NaSb3F10 [P63] by r²SCAN (remark: signs depend on the cell's orientation) → second-order nonlinear coefficient d33 0.39 pm/V, second-order nonlinear coefficient d31 -0.19 pm/V